Calculated properties

According to r2SCAN, monoclinic La2GaAlO6 (C2/m) has a 50 K vibrational entropy of 12 J/(mol K), a 100 K vibrational entropy of 48 J/(mol K), a 200 K vibrational entropy of 129 J/(mol K), a 298 K vibrational entropy of 199 J/(mol K), a 600 K vibrational entropy of 351 J/(mol K) and a 1000 K vibrational entropy of 473 J/(mol K). According to r2SCAN+U, rhombohedral SrCo(SeO4)2 (R-3) has a 50 K vibrational entropy of 25 J/(mol K), a 100 K vibrational entropy of 80 J/(mol K), a 200 K vibrational entropy of 181 J/(mol K), a 298 K vibrational entropy of 263 J/(mol K), a 600 K vibrational entropy of 437 J/(mol K) and a 1000 K vibrational entropy of 581 J/(mol K). According to r2SCAN, monoclinic LiBa2Fe2N3 (C2/c) has a 50 K vibrational entropy of 21.6 J/(mol K), a 100 K vibrational entropy of 65.6 J/(mol K), a 200 K vibrational entropy of 144.8 J/(mol K), a 298 K vibrational entropy of 205.6 J/(mol K), a 600 K vibrational entropy of 330.4 J/(mol K) and a 1000 K vibrational entropy of 428.8 J/(mol K). According to r2SCAN, monoclinic Ag2Ga2GeO6 (C2/m) has a 50 K vibrational entropy of 22 J/(mol K), a 100 K vibrational entropy of 65 J/(mol K), a 200 K vibrational entropy of 151 J/(mol K), a 298 K vibrational entropy of 226 J/(mol K), a 600 K vibrational entropy of 389 J/(mol K) and a 1000 K vibrational entropy of 524 J/(mol K).